{"compound": "orthorhombic SrAlON", "space_group": "Pca21, No. 29", "method": "DFT (r2SCAN)", "vibrational entropy (50 K) [J/(mol K)]": 6.8, "vibrational entropy (100 K) [J/(mol K)]": 22.0, "vibrational entropy (200 K) [J/(mol K)]": 53.6, "vibrational entropy (298 K) [J/(mol K)]": 80.0, "vibrational entropy (600 K) [J/(mol K)]": 138.8, "vibrational entropy (1000 K) [J/(mol K)]": 186.8}
{"compound": "hexagonal Mo2MnFe3", "space_group": "P63/mmc, No. 194", "method": "DFT (r2SCAN)", "energy above hull [meV/atom]": 144, "cohesive energy [eV/atom]": 4.60, "states at Fermi level [per eV per atom]": 0.81, "unenhanced Sommerfeld coefficient [mJ/(mol K²)]": 11.40, "density [g/cm³]": 8.82}
{"compound": "tetragonal Sr2Bi2Ti2OF2", "space_group": "I4/mmm, No. 139", "method": "DFT (r2SCAN)", "isochoric heat capacity (50 K) [J/(mol K)]": 64.8, "isochoric heat capacity (100 K) [J/(mol K)]": 131.4, "isochoric heat capacity (200 K) [J/(mol K)]": 188.1, "isochoric heat capacity (298 K) [J/(mol K)]": 206.1, "isochoric heat capacity (600 K) [J/(mol K)]": 219.6, "isochoric heat capacity (1000 K) [J/(mol K)]": 222.3}
{"compound": "FeB-type MnB", "method": "DFT (r2SCAN)", "isochoric heat capacity (50 K) [J/(mol K)]": 1.2, "isochoric heat capacity (100 K) [J/(mol K)]": 9.2, "isochoric heat capacity (200 K) [J/(mol K)]": 25.0, "isochoric heat capacity (298 K) [J/(mol K)]": 34.6, "isochoric heat capacity (600 K) [J/(mol K)]": 45.0, "isochoric heat capacity (1000 K) [J/(mol K)]": 48.0, "measured": "heat capacity 35.8 J/(mol K) (orthorhombic, 298.15 K)"}
{"compound": "TaNbAs2", "space_group": "Pc", "method": "DFT (r2SCAN)", "mean linear thermal expansion coefficient at 300 K [10⁻⁶/K]": 6.182, "mean Grüneisen parameter at 300 K": 1.516, "heat capacity at constant pressure at 300 K [J/(mol K)]": 92.96, "entropy at 298.15 K [J/(mol K)]": 115.76}
{"compound": "tetragonal V8W", "space_group": "I4/mmm, No. 139", "method": "DFT (r2SCAN)", "energy above hull [meV/atom]": 8, "cohesive energy [eV/atom]": 5.06, "states at Fermi level [per eV per atom]": 1.31, "unenhanced Sommerfeld coefficient [mJ/(mol K²)]": 27.81, "density [g/cm³]": 7.98, "formation energy with spin-orbit coupling [eV/atom]": -0.019}
{"compound": "GdPdAl", "space_group": "P-62m", "system": "(10-10) surface, 6.2 Å film", "method": "PBEsol+DMFT", "electronic heat capacity coefficient γ [mJ/(mol K²)]": 4.884}
{"compound": "orthorhombic MgCuZn3", "space_group": "Cmcm, No. 63", "method": "DFT (r2SCAN)", "energy above hull [meV/atom]": 86, "cohesive energy [eV/atom]": 2.08, "states at Fermi level [per eV per atom]": 0.30, "unenhanced Sommerfeld coefficient [mJ/(mol K²)]": 3.50, "density [g/cm³]": 6.14}